Calculated properties

According to DFT-PBE, TlTe (I4/mcm) has a unit cell volume (32 atoms) of 1095 Å³.
According to PBE0, cubic double perovskite Ba2MgWO6 has a unit cell volume of 531.2 Å³ and a number of atoms in the cell of 40.
At the PET-OMat-S (machine-learned potential) level, rock-salt VC (Fm-3m) shows a unit cell volume (8 atoms) of 72.05 Å³.
According to DFT (LDA), Mo2WSn6 (C222) has a unit cell volume of 336.9 Å³ and a number of atoms in the cell of 18.
At the DFT-PBEsol level, HfGeO4 (I41/amd) shows a unit cell volume (Z = 4) of 278.3 Å³.
According to hybrid DFT (HSE06), Sc2TiZnN (P4/mmm) has a unit cell volume (Z = 1) of 78.40 Å³.
At the DFT (r2SCAN) level, antiperovskite La3InO (Pm-3m) shows a unit cell volume of 131.5 Å³ and a number of atoms in the cell of 5.
According to PET-OMat-S (machine-learned potential), Sc6NiTe2 (P-62m) has a unit cell volume of 196.2 Å³ and a number of formula units Z of 1.
At the DFT (LDA) level, InS (Fm-3m) shows a unit cell volume (Z = 4) of 169.9 Å³.
According to r²SCAN+rVV10, Na4Au2BiSb (Amm2) has a unit cell volume of 409.6 Å³, a number of formula units Z of 2 and a volume per atom of 25.60 Å³.
At the DFT (r2SCAN) level, HfWO4 (P21/c) shows a unit cell volume (72 atoms) of 851.0 Å³ and a volume per atom of 11.82 Å³.
According to DFT (r2SCAN), Y2HfO5 (Cmcm) has a unit cell volume of 493.5 Å³ and a number of formula units Z of 4.
At the PET-OMAD-S (machine-learned potential) level, Hg2GeSiBi4 (I-4) shows a unit cell volume of 542.7 Å³ and a number of formula units Z of 2.
At the DFT-PBEsol level, Tl2PbI2Cl2 (Cm) shows a unit cell volume of 533.5 Å³ and a number of formula units Z of 2.
At the r²SCAN+rVV10 level, SrBiNbO5 (P21/c) shows a unit cell volume (Z = 4) of 512.6 Å³ and a volume per atom of 16.02 Å³.
At the DFT (LDA) level, CaTiO3 (Pm-3m) shows a unit cell volume (5 atoms) of 55.29 Å³.
At the revPBE+D3 level, marcasite-type OsSb2 shows a unit cell volume of 126.2 Å³ and a number of atoms in the cell of 6.
According to r²SCAN+D4, lawsonite (CaAl2Si2O7(OH)2·H2O) (Cmcm) has a unit cell volume (76 atoms) of 668.8 Å³.
According to DFT-PBEsol, Ca2ZnGe3H2 (Pm) has a unit cell volume of 139.7 Å³ and a number of formula units Z of 1.
At the r²SCAN+rVV10 level, Th2AsO5F (P-1) shows a unit cell volume (Z = 2) of 281.7 Å³.
According to DFT (r2SCAN), ErNiGe3 (Cmmm) has a unit cell volume (20 atoms) of 351.4 Å³ and a volume per atom of 17.57 Å³.
According to r²SCAN+rVV10, HgBeTe2 (Pna21) has a unit cell volume (16 atoms) of 443.2 Å³ and a volume per atom of 27.70 Å³.
According to DFT-PBEsol, Co2FeSn3 (Cmmm) (remark: not the ground state) has a unit cell volume (12 atoms) of 199.2 Å³.
At the DFT-PBEsol level, LiHg3 (P63/mmc) shows a unit cell volume (Z = 2) of 161.4 Å³ and a volume per atom of 20.18 Å³.
At the MS2 level, NbSe (P-6m2) shows a unit cell volume (Z = 1) of 34.97 Å³ and a volume per atom of 17.49 Å³.
According to DFT (LDA), NaAuTe (F-43m) has a unit cell volume (Z = 4) of 282.2 Å³.
At the WC level, CaGa3Al (I4mm) shows a unit cell volume of 201.8 Å³ and a number of formula units Z of 2.
According to PBE+D3(BJ), Bi2Sb2SeTe5 (Cm) has a unit cell volume of 632.5 Å³, a number of formula units Z of 2 and a volume per atom of 31.63 Å³.
According to DFT-PBEsol, SnGeSi4 (P-1) has a unit cell volume of 269.9 Å³, a number of atoms in the cell of 12 and a volume per atom of 22.49 Å³.
According to DFT (r2SCAN), Zr12Sn2TaMoO32 (Fmm2) has a unit cell volume of 2202 Å³, a number of formula units Z of 4 and a volume per atom of 11.47 Å³.
According to r²SCAN+SOC, Cu2SnS3 (Imm2) has a unit cell volume (Z = 2) of 239.7 Å³.
At the DFT (r2SCAN) level, Ti5SnN (C2/m) shows a unit cell volume of 437.1 Å³, a number of formula units Z of 4 and a volume per atom of 15.61 Å³.